With r2SCAN+rVV10, we obtain for Fr$_5$AgO$_2$Se [P4/mmm, No. 123] an effective mass of conduction electrons within the a–b plane of 0.53 m0 and a m$_e$* along c of 0.34 m0.
Calculations on La$_2$(SO$_4$)$_3$ [C2/c, No. 15] with r2SCAN yield a m$_e$* along c of 9.6 m0 and a b-axis electron effective mass of 41 m0.
Calculations on Zn$_2$TaMoO$_6$ [P2$_1$/m, No. 11] with r2SCAN+U yield a m$_e$* at 5° from [101] of 0.78 m0, a m$_e$* at 5° from [10$\bar{1}$] of 1.5 m0 and a b-axis electron effective mass of 1.7 m0.
With r2SCAN+rVV10, we obtain for Na2TlAgCl6 [R3] an effective mass of conduction electrons within the a–b plane of 0.71 m0 and a m$_e$* along c of 0.54 m0.
Calculations on CuP$_2$TeO$_8$ [P2$_1$/m, No. 11] with r2SCAN yield a m$_e$* at 10° from [101] of 4.3 m0, a b-axis electron effective mass of 12 m0 and an electron mass 26° off the a-axis of 50 m0.
With r2SCAN+U, we obtain for monoclinic MnH₂Se₂O₈ [P2₁/c] an effective mass of conduction electrons along a direction inclined 24° to the reciprocal lattice vector a* of 0.55 m0, a m$_e$* at 4° from [10$\bar{1}$] of 0.61 m0 and a b-axis electron effective mass of 0.62 m0.
With r2SCAN, we obtain for CoGeTe [Pbca] an electron effective mass along a of 0.43 m0, a b-axis electron effective mass of 0.95 m0 and a m$_e$* along c of 2.6 m0.
With r2SCAN, we obtain for LaY$_2$NpO$_8$ [P2/m, No. 10] an electron effective mass along a of 1.1 m0.
With r2SCAN, we obtain for Ba$_2$Pb [Pnma, No. 62] a b-axis electron effective mass of 0.16 m0, an electron effective mass along a of 0.52 m0 and a m$_e$* along c of 0.69 m0.
With r2SCAN+rVV10, we obtain for Cs$_4$CdP$_2$ [R$\bar{3}$m, No. 166] an effective mass of conduction electrons within the a–b plane of 0.33 m0 and a m$_e$* along c of 0.29 m0.
Calculations on Cs2Tl3Cl5 [C2/m] with r2SCAN+rVV10 yield a b-axis electron effective mass of 0.54 m0, a m$_e$* at 2° from c of 1.0 m0 and an effective mass of conduction electrons along a direction inclined 2° to the reciprocal lattice vector a* of 4.3 m0.
With r2SCAN+U+rVV10, we obtain for Mn4(C2O4)(PO4)2·2H2O [P21/c] a m$_e$* along c of 31 m0.
With r2SCAN, we obtain for LaZn$_3$As$_3$ [P6$_3$/mmc, No. 194] an effective mass of conduction electrons within the a–b plane of 0.45 m0 and a m$_e$* along c of 0.62 m0.
With r2SCAN+rVV10, we obtain for CsSrRuCl$_6$ [P312, No. 149] an effective mass of conduction electrons within the a–b plane of 38 m0.
Calculations on MnFeV$_4$O$_{12}$ [C2, No. 5] with r2SCAN+U yield a m$_e$* at 12° from [10$\bar{1}$] of 2.9 m0, a m$_e$* at 19° from [101] of 7.0 m0 and a b-axis electron effective mass of 9.9 m0.
Calculations on MgNi$_2$IrO$_6$ [R3, No. 146] with r2SCAN+U yield an effective mass of conduction electrons within the a–b plane of 0.96 m0 and a m$_e$* along c of 3.4 m0.
With r2SCAN+rVV10, we obtain for Ag$_2$HgICl$_3$ [Cm, No. 8] a m$_e$* at 14° from [10$\bar{1}$] of 0.30 m0, a m$_e$* at 25° from [101] of 0.46 m0 and a b-axis electron effective mass of 0.56 m0.
Calculations on SiCl3F [Pnma] with r2SCAN+rVV10 yield a b-axis electron effective mass of 0.55 m0, a m$_e$* along c of 0.61 m0 and an electron effective mass along a of 0.72 m0.
With r2SCAN, we obtain for Sm10S19 [P42/n] an effective mass of conduction electrons within the a–b plane of 0.33 m0 and a m$_e$* along c of 0.65 m0.
With r2SCAN, we obtain for CsK(NO$_3$)$_2$ [C2/c, No. 15] a conduction-band effective mass along the [101] axis of 1.9 m0, a b-axis electron effective mass of 2.4 m0 and a m$_e$* at 13° from [10$\bar{1}$] of 4.7 m0.
Calculations on Ca$_5$MnP$_4$ [Cm, No. 8] with r2SCAN yield a b-axis electron effective mass of 0.32 m0, a m$_e$* at 29° from the ab-plane normal of 1.1 m0 and a m$_e$* at 5° from [10$\bar{1}$] of 1.1 m0.
Calculations on CaTi$_2$O$_5$ [C2, No. 5] with r2SCAN yield a b-axis electron effective mass of 0.70 m0, a conduction-band effective mass along the [101] axis of 1.4 m0 and a m$_e$* at 20° from c of 3.3 m0.
With r2SCAN+rVV10, we obtain for Tl$_4$NpSe$_4$ [C2/m, No. 12] a b-axis electron effective mass of 3.5 m0, a m$_e$* at 3° from the ab-plane normal of 6.4 m0 and an electron mass 3° off the a-axis of 9.1 m0.
With r2SCAN+U, we obtain for MnFe$_3$Sb$_2$(PO$_4$)$_6$ [P1, No. 1] a m$_e$* at 3° from [101] of 3.1 m0 and a conduction-band effective mass along the [10$\bar{1}$] axis of 4.0 m0.
With r2SCAN, we obtain for Ba2AmTaO6 [R-3] an effective mass of conduction electrons within the a–b plane of 4.3 m0 and a m$_e$* along c of 4.9 m0.
With r2SCAN, we obtain for Rb$_2$Bi$_2$O$_5$ [P1, No. 1] a m$_e$* at 16° from [1$\bar{1}$0] of 1.1 m0, an effective electron mass along a direction 19° from [010] of 2.2 m0 and a m$_e$* at 5° from the ab-plane normal of 4.4 m0.
With r2SCAN+U, we obtain for CaMg$_{14}$VO$_{16}$ [Pmmm, No. 47] a b-axis electron effective mass of 0.37 m0, an electron effective mass along a of 0.37 m0 and a m$_e$* along c of 0.38 m0.
With r2SCAN+rVV10, we obtain for ordered WTe$_{0.5}$Se$_{1.5}$ [P3m1, No. 156] an effective mass of conduction electrons within the a–b plane of 0.36 m0 and a m$_e$* along c of 2.6 m0.
With r2SCAN+rVV10, we obtain for Tl$_3$Bi$_2$NpSe$_6$ [C2/m, No. 12] a m$_e$* at 11° from [10$\bar{1}$] of 0.15 m0, a b-axis electron effective mass of 0.34 m0 and a m$_e$* at 16° from [101] of 0.41 m0.
Calculations on CsBeAuS$_2$ [Cmme, No. 67] with r2SCAN+rVV10 yield an electron effective mass along a of 0.25 m0, a m$_e$* along c of 0.46 m0 and a b-axis electron effective mass of 0.94 m0.
With r2SCAN+rVV10, we obtain for TlLaSe$_2$ [P6$_3$/mmc, No. 194] an effective mass of conduction electrons within the a–b plane of 1.0 m0 and a m$_e$* along c of 1.6 m0.
Calculations on RbCuZrSe2S [Cmcm] with r2SCAN yield an electron effective mass along a of 0.26 m0, a b-axis electron effective mass of 6.2 m0 and a m$_e$* along c of 6.7 m0.